[AMSET without the carriers' screening of phonons (r²SCAN's bands fitted to HSE06's, with spin-orbit coupling)] MgHg2S3 (space group Imm2), temperature: 600, bands: hse06, carriers: electrons, doping: 19: mobility of electrons at 600 K by AMSET = 61 cm²/(V s), mobility of electrons at 600 K by AMSET along the second-best axis = 58 cm²/(V s), share of polar phonons in the pure crystal's scattering of electrons at 600 K = 96 %, rate at which polar phonons scatter electrons in the pure crystal at 600 K = 154.4 per ps, mobility with 10¹⁹ electrons per cm³ at 600 K by AMSET = 54 cm²/(V s), conductivity with 10¹⁹ electrons per cm³ at 600 K by AMSET = 86 S/cm
[AMSET without the carriers' screening of phonons (r²SCAN's bands fitted to HSE06's, with spin-orbit coupling)] MgCdSe2 (space group P-4m2): mobility of electrons at 600 K by AMSET = 77 cm²/(V s), peak power factor with electrons at 600 K by AMSET = 3.2 μW/(cm K²), Seebeck coefficient with 10¹⁹ electrons per cm³ at 600 K by AMSET = -177 μV/K, peak figure of merit with electrons at 600 K for an assumed lattice = 0.17, mobility of electrons at 600 K by AMSET along the second-best axis = 79 cm²/(V s), rate at which polar phonons scatter electrons in the pure crystal at 600 K = 119.6 per ps